With r2SCAN, we obtain for PrHg (Pm-3m) (remark: metallic, and in good metals electrons carry most of the heat) a B/G of 3.30, a longitudinal speed of sound of 2.92 km/s, a shear wave velocity of 1.36 km/s, a Debye velocity of 1.53 km/s, a Debye temperature of 149 K and a minimum lattice contribution to the thermal conductivity of 0.34 W/(m K). Calculations on Zn5HgSiO8 (Immm) with r²SCAN+D3(BJ) yield a theoretical energy gap of 0.37 eV. With r2SCAN, we obtain for MoAgZn2 (P4/mmm) a molybdenum electric field gradient (V_zz) of 1.11 ×10²¹ V/m², an EFG asymmetry parameter η at the Mo site of 0.00, a magnitude of the Mo quadrupole coupling constant of 0.588 MHz, a highest pure quadrupole resonance frequency of molybdenum of 0.177 MHz, a silver electric field gradient (V_zz) of 3.56 ×10²¹ V/m² and an EFG asymmetry parameter η at the Ag site of 0.00. Calculations on Cd3ZnTe4 (I-42m) with r²SCAN + SOC yield a thermopower S (undoped, T = 600 K) of -614 μV K⁻¹ and a thermopower S (undoped, T = 900 K) of -399 μV K⁻¹. Calculations on a vanadium-for-Ga substitution in Na2Ga2GeO6 (C2/m) with r²SCAN with HSE06 band edges yield a number of unpaired electrons per defect of charge +2 of 0.00, a number of unpaired electrons per defect of charge +1 of 1, a number of unpaired electrons per defect of charge 0 of 2 and a number of unpaired electrons per defect of charge -1 of 3. Calculations on PtCdAgZn (P4mm) (same cell size and shape as PtAuAgZn) with PBEsol yield an intrinsic resistivity at 300 K of 5.9 μΩ-cm. With r²SCAN+rVV10, we obtain for CuPt2F12 (P-1) a local magnetic moment on Cu of 1.00 μ_B and a local magnetic moment on Pt of 0.27 μ_B. Calculations on tellurium(IV) oxide (Fdd2) (shear strain of +4.5% between the [100] and [010] directions) with PBEsol (remark: doubtful: it relaxed to a cell whose proportions differ from the given one's by over 8%) yield a lowest optical phonon frequency at Γ (imaginary shown as negative) of 139.0 cm-1.